First-principles data

- monoclinic Sr2IrCdIn (Cm): MACE-MPA-0 (machine-learned potential) volume of the conventional unit cell 585.6 Å³, number of atoms in the cell 20
- triclinic CuGa2S3I (P1): PBEsol (remark: doubtful: it relaxed to a cell whose proportions differ from the given one's by over 8%) volume of the conventional unit cell 155.3 Å³, number of atoms in the cell 7
- C14H12ClNO2 (P-1): r2SCAN+rVV10 cell volume 564.0 Å³, number of formula units Z 2
- LaFeS3 (Pm-3m): PBEsol unit cell volume (Z = 1) 91.45 Å³
- Mg8CuIn2 (Immm): r2SCAN unit-cell volume 470.6 Å³, number of atoms in the cell 22
- rhombohedral Mn2Co4SiSb (R-3m): PET-OMat-S (machine-learned potential) unit-cell volume (hexagonal axes, 24 atoms) 296.6 Å³
- tetragonal PtTi4Al5 (P4/m): SevenNet-l3i5 (machine-learned potential) (remark: doubtful: it relaxed to a cell whose proportions differ from the given one's by over 8%) unit cell volume (10 atoms) 158.2 Å³
- In4Se2S (Pnnm): r2SCAN+rVV10 volume of the conventional unit cell 755.2 Å³, number of atoms in the cell 28
- Mg2SiGeSb4 (I-4): B1WC conventional cell volume 481.2 Å³, number of formula units Z 2, volume per atom 30.07 Å³
- tetragonal CaGa2Al4 (P4_2/mnm): r2SCAN unit-cell volume 262.6 Å³, number of formula units Z 2, volume per atom 18.76 Å³
- Mg2Ta2O5 (P-3m1): r2SCAN unit cell volume (Z = 1) 96.75 Å³
- orthorhombic BaSr3Co2Pd2N2 (Fmmm): HSE06 volume of the unit cell 836.8 Å³, number of formula units Z 4, volume per atom 20.92 Å³
- monoclinic AuAsS (Cm): LDA (remark: doubtful: it relaxed to a cell whose proportions differ from the given one's by over 8%) cell volume V (12 atoms) 225.9 Å³
- orthorhombic Sn3I4Br2 (Fdd2): r2SCAN+rVV10 unit-cell volume (72 atoms) 2839 Å³, volume per atom 39.43 Å³
- InAl2P3 (I-4m2): HSE06 cell volume (Z = 2) 264.6 Å³
- calcite-type FeCO3: r2SCAN unit cell volume (hexagonal axes) 287.6 Å³, number of formula units Z 6
- Sr3Pd3Ag (Cmcm): r2SCAN volume of the conventional unit cell (28 atoms) 711.8 Å³
- Ba2CaO3 (P-3m1): r2SCAN unit-cell volume 111.7 Å³, number of atoms in the cell 6, volume per atom 18.62 Å³
- tetragonal Ti3MoCu2 (P4/mmm): r2SCAN+rVV10 volume of the unit cell (Z = 1) 87.94 Å³
- orthorhombic ordered Sr0.5Ca0.5NiAgSi2 (C222): MACE-MPA-0 (machine-learned potential) unit cell volume (20 atoms) 359.8 Å³
- Au3In (Pmmn): PBEsol volume of the unit cell 143.1 Å³, number of atoms in the cell 8
- orthorhombic HfZrTi2O8 (C222): PBEsol volume of the conventional unit cell 304.1 Å³, number of formula units Z 2
- Si2CGe (Fmm2): PET-MAD-S 1.6 (machine-learned potential) volume of the unit cell (Z = 4) 261.2 Å³
- rhombohedral Mn2SbPSe6 (R3): rVV10 cell volume (hexagonal axes) 728.5 Å³, number of formula units Z 3